Calculated properties

crystal	space group	theory	result
CdHgSe$_2$	P3m1	LDA	cell volume 436.6 Å³; number of atoms in the cell 16
SnPb$_2$SiO$_8$	P2/m	MACE-MPA-0 (machine-learned potential)	volume of the unit cell 148.8 Å³; number of formula units Z 1; volume per atom 12.40 Å³